Simulation summary

monoclinic CrRb3O4 in P2_1/m, no. 11 / PBE / volume of the unit cell: 336.8 Å³ / number of atoms in the cell: 16
rhombohedral NbZrC2 in R-3m, no. 166 / r²SCAN / unit cell volume (hexagonal axes, Z = 3): 145.0 Å³ / volume per atom: 12.08 Å³
monoclinic Cu4KAsS4 in P2_1, no. 4 / SCAN / volume of the conventional unit cell: 383.2 Å³ / number of formula units Z: 2
cubic GaAuNi2 in Fm-3m, no. 225 / AM05 / unit cell volume: 204.5 Å³ / number of atoms in the cell: 16 / volume per atom: 12.78 Å³
trigonal Zn3MgS2Se2 in P3m1, no. 156 / AM05+U / unit-cell volume: 171.7 Å³ / number of formula units Z: 1
beta-PbF2 / PET-OMat-S (machine-learned potential) / conventional cell volume (12 atoms): 215.4 Å³
γ-H4NBr / PBEsol+D3 / unit cell volume (12 atoms): 118.4 Å³ / volume per atom: 9.870 Å³
tetragonal VLaO4 / PET-OMAD-S (machine-learned potential) / volume of the unit cell: 371.1 Å³ / number of atoms in the cell: 24
hexagonal Pt3Ta in P-6m2, no. 187 / HSE06 / unit cell volume: 63.14 Å³ / number of atoms in the cell: 4
orthorhombic Pd2Sr3O5 in Immm, no. 71 / r2SCAN+rVV10 / conventional cell volume (Z = 2): 289.6 Å³ / volume per atom: 14.48 Å³
rhombohedral Zr3CaSe6Cl2 in R-3m, no. 166 / r2SCAN+rVV10 / volume of the unit cell (hexagonal axes): 942.5 Å³ / number of atoms in the cell: 36
CuYCl4 in I-4 / r2SCAN+D3(BJ)+SOC / volume of the unit cell: 321.1 Å³ / number of formula units Z: 2
Na2KSe3 in Amm2 / SevenNet-l3i5 (machine-learned potential) / volume of the unit cell: 714.4 Å³ / number of atoms in the cell: 24 / volume per atom: 29.77 Å³
monoclinic ZnCd2Mg2S5 in Cm, no. 8 / PBEsol / cell volume V: 452.7 Å³ / number of formula units Z: 2
monoclinic NbZrO4F in C2/m, no. 12 / HSE06 / volume of the conventional unit cell: 512.5 Å³ / number of formula units Z: 4
C15 Ir2Lu / r2SCAN+rVV10 / volume of the conventional unit cell: 411.4 Å³ / number of atoms in the cell: 24
orthorhombic ThGdSbO2 in Cmce, no. 64 / r²SCAN / unit cell volume (Z = 8): 804.8 Å³
Ti2Ta2AgCu5 in P4mm / r²SCAN / unit cell volume (Z = 1): 145.6 Å³
HfAuCuAl in F-43m / MS0 / conventional cell volume (Z = 4): 255.7 Å³
hcp Cu / r²SCAN / cell volume (2 atoms): 23.18 Å³
WZnAl2 in I-4m2 / rMS-RPBEl / unit-cell volume (8 atoms): 117.1 Å³
hexagonal GaW3C2 in P6_3/mmc, no. 194 / HSE06 / unit cell volume (Z = 2): 147.5 Å³
monoclinic ZrSc2S5 in C2/m, no. 12 / r2SCAN+D3 / conventional cell volume (Z = 2): 352.3 Å³ / volume per atom: 22.02 Å³
rhombohedral ZrMnO3 in R-3, no. 148 / r²SCAN / volume of the unit cell (hexagonal axes): 366.7 Å³ / number of formula units Z: 6
tetragonal PtS in P4_2/m, no. 84 / PET-MAD-S 1.6 (machine-learned potential) / unit cell volume (Z = 8): 275.4 Å³ / volume per atom: 17.21 Å³
triclinic TiNa3P3O9N in P1, no. 1 / r2SCAN+U / unit-cell volume: 865.0 Å³ / number of atoms in the cell: 68
triclinic Fe9Ca4O17 in P1, no. 1 / r2SCAN+U / volume of the unit cell: 355.8 Å³ / number of atoms in the cell: 30 / volume per atom: 11.86 Å³
monoclinic GaAl3TeSe3 in Cm, no. 8 / PET-MAD-S 1.6+D3(BJ) (machine-learned potential) / cell volume (16 atoms): 418.8 Å³
2H-CrCuO2 / r²SCAN / unit cell volume: 86.56 Å³ / number of atoms in the cell: 8
trigonal InPO4 in P3_121, no. 152 / SevenNet-0 (machine-learned potential) / volume of the conventional unit cell (Z = 3): 276.8 Å³ / volume per atom: 15.38 Å³
CdZn4O5 in R3m / PBEsol / unit-cell volume (hexagonal axes): 378.8 Å³ / number of formula units Z: 3
orthorhombic Pb3AlPd2 in Fmm2, no. 42 / optPBE-vdW / volume of the unit cell (24 atoms): 551.5 Å³